Calculated properties

formula, space group, theory, result
PtPdSrGe2, P4/nmm, DFT (r2SCAN), "ε″ (interband, 0.5 eV) 43; ε″ (interband, 0.75 eV) 53; ε″ (interband, 1 eV) 48; ε″ (interband, 1.25 eV) 27; ε″ (interband, 1.5 eV) 23; ε″ (interband, 2 eV) 11"
CuRh3La2Ge4, P-4m2, DFT (r2SCAN), "ε″ (interband, 0.5 eV) 98; ε″ (interband, 0.75 eV) 57; ε″ (interband, 1 eV) 31; ε″ (interband, 1.25 eV) 24; ε″ (interband, 1.5 eV) 16; ε″ (interband, 2 eV) 9.9"
NiIr2Pt, Pmm2, DFT (r2SCAN), "ε″ (interband, 3 eV) 15; ε″ (interband, 5 eV) 6.1"
ZnAu2Cu, I4/mmm, DFT (r2SCAN), "ε″ (interband, 0.5 eV) 28; ε″ (interband, 0.75 eV) 15; ε″ (interband, 1 eV) 4.6; ε″ (interband, 1.25 eV) 2.1; ε″ (interband, 1.5 eV) 1.2; ε″ (interband, 2 eV) 0.84"
AlRh2Mg4Si, P-6m2, DFT (r2SCAN), "ε″ (interband, 0.5 eV) 13; ε″ (interband, 0.75 eV) 19; ε″ (interband, 1 eV) 15; ε″ (interband, 1.25 eV) 16; ε″ (interband, 1.5 eV) 14; ε″ (interband, 2 eV) 15"
Ni9BaAs5, P6_3/mmc, DFT (r2SCAN), "ε″ (interband, 3 eV) 9.9; ε″ (interband, 5 eV) 6.9"
ZrMnNi6, P4/mmm, DFT (r2SCAN), "ε″ (interband, 3 eV) 22; ε″ (interband, 5 eV) 7.3"
Sn5Tl2La3, Cmmm, DFT (r2SCAN), "ε″ (interband, 0.5 eV) 87; ε″ (interband, 0.75 eV) 59; ε″ (interband, 1 eV) 43; ε″ (interband, 1.25 eV) 33; ε″ (interband, 1.5 eV) 28; ε″ (interband, 2 eV) 20"
Ag2Pd6S, Fm-3m, DFT (r2SCAN), "ε″ (interband, 0.5 eV) 77; ε″ (interband, 0.75 eV) 86; ε″ (interband, 1 eV) 33; ε″ (interband, 1.25 eV) 23; ε″ (interband, 1.5 eV) 17; ε″ (interband, 2 eV) 12"
Sn2Ag2La, C2/m, DFT (r2SCAN), "ε″ (interband, 3 eV) 14; ε″ (interband, 5 eV) 6.5"
Ru2CoHf3, P4/mmm, DFT (r2SCAN), "ε″ (interband, 0.5 eV) 24; ε″ (interband, 0.75 eV) 15; ε″ (interband, 1 eV) 18; ε″ (interband, 1.25 eV) 20; ε″ (interband, 1.5 eV) 21; ε″ (interband, 2 eV) 19"
Al12Au7La2, P-3, DFT (r2SCAN), "ε″ (interband, 0.5 eV) 60; ε″ (interband, 0.75 eV) 45; ε″ (interband, 1 eV) 36; ε″ (interband, 1.25 eV) 30; ε″ (interband, 1.5 eV) 28; ε″ (interband, 2 eV) 25"
HfRhAu, I4mm, DFT (r2SCAN), "ε″ (interband, 0.5 eV) 48; ε″ (interband, 0.75 eV) 36; ε″ (interband, 1 eV) 26; ε″ (interband, 1.25 eV) 16; ε″ (interband, 1.5 eV) 6.5; ε″ (interband, 2 eV) 10"
Zn8Co4Zr, I4/mmm, DFT (r2SCAN), "ε″ (interband, 3 eV) 14; ε″ (interband, 5 eV) 8.2"
In5MgLa6, Cmmm, DFT (r2SCAN), "ε″ (interband, 0.5 eV) 18; ε″ (interband, 0.75 eV) 31; ε″ (interband, 1 eV) 47; ε″ (interband, 1.25 eV) 42; ε″ (interband, 1.5 eV) 30; ε″ (interband, 2 eV) 21"
Ba2Ga7Al, P-4m2, DFT (r2SCAN), "ε″ (interband, 0.5 eV) 40; ε″ (interband, 0.75 eV) 34; ε″ (interband, 1 eV) 22; ε″ (interband, 1.25 eV) 24; ε″ (interband, 1.5 eV) 26; ε″ (interband, 2 eV) 29"
Sn4RhNi2, R-3m, DFT (r2SCAN), "ε″ (interband, 3 eV) 16; ε″ (interband, 5 eV) 8.8"
ordered Hf1.5Ti0.5Cu, P4mm, DFT (r2SCAN), "ε″ (interband, 3 eV) 17; ε″ (interband, 5 eV) 9.4"
AuAgSr2, Pmc2_1, DFT (r2SCAN), "ε″ (interband, 0.5 eV) 40; ε″ (interband, 0.75 eV) 43; ε″ (interband, 1 eV) 40; ε″ (interband, 1.25 eV) 21; ε″ (interband, 1.5 eV) 15; ε″ (interband, 2 eV) 8.8"
Mg5Pd2Ga5, C2/m, DFT (r2SCAN), "ε″ (interband, 3 eV) 11; ε″ (interband, 5 eV) 4.2"
SnAuPdRh, F-43m, DFT (r2SCAN), "ε″ (interband, 0.5 eV) 36; ε″ (interband, 0.75 eV) 18; ε″ (interband, 1 eV) 13; ε″ (interband, 1.25 eV) 14; ε″ (interband, 1.5 eV) 14; ε″ (interband, 2 eV) 13"
Sn4CuSr, P2_1/m, DFT (r2SCAN), "ε″ (interband, 0.5 eV) 73; ε″ (interband, 0.75 eV) 53; ε″ (interband, 1 eV) 46; ε″ (interband, 1.25 eV) 39; ε″ (interband, 1.5 eV) 38; ε″ (interband, 2 eV) 27"
ordered GeSe0.2S0.8, C2/m, DFT (r2SCAN), "ε″ (interband, 3 eV) 19; ε″ (interband, 5 eV) 5.4"
Al8ScCa3, P3m1, DFT (r2SCAN), "ε″ (interband, 3 eV) 16; ε″ (interband, 5 eV) 5.8"
Ca2Pd3PtSn4, P-4m2, DFT (r2SCAN), "ε″ (interband, 3 eV) 4.7; ε″ (interband, 5 eV) 6.9"
Sc2Ge, Pnma, DFT (r2SCAN), "ε″ (interband, 0.5 eV) 34; ε″ (interband, 0.75 eV) 34; ε″ (interband, 1 eV) 31; ε″ (interband, 1.25 eV) 24; ε″ (interband, 1.5 eV) 20; ε″ (interband, 2 eV) 18"
CaY6Te8, Fm-3m, r2SCAN+rVV10, "ε″ (interband, 3 eV) 6.0; ε″ (interband, 5 eV) 7.2"
Ni2Sr3Ge3, Cmcm, DFT (r2SCAN), "ε″ (interband, 0.5 eV) 48; ε″ (interband, 0.75 eV) 26; ε″ (interband, 1 eV) 17; ε″ (interband, 1.25 eV) 15; ε″ (interband, 1.5 eV) 13; ε″ (interband, 2 eV) 10"
Al3Ga2Sc, C2/c, DFT (r2SCAN), "ε″ (interband, 0.5 eV) 100; ε″ (interband, 0.75 eV) 72; ε″ (interband, 1 eV) 57; ε″ (interband, 1.25 eV) 52; ε″ (interband, 1.5 eV) 45; ε″ (interband, 2 eV) 37"
InPd2Mg, Cmcm, DFT (r2SCAN), "ε″ (interband, 0.5 eV) 58; ε″ (interband, 0.75 eV) 21; ε″ (interband, 1 eV) 8.6; ε″ (interband, 1.25 eV) 4.6; ε″ (interband, 1.5 eV) 3.0; ε″ (interband, 2 eV) 3.9"
La2GeS, R-3m, r2SCAN+rVV10, "ε″ (interband, 0.5 eV) 22; ε″ (interband, 0.75 eV) 18; ε″ (interband, 1 eV) 14; ε″ (interband, 1.25 eV) 13; ε″ (interband, 1.5 eV) 12; ε″ (interband, 2 eV) 7.8"
dhcp lanthanum, -, DFT (r2SCAN), "ε″ (interband, 3 eV) 7.9; ε″ (interband, 5 eV) 2.3"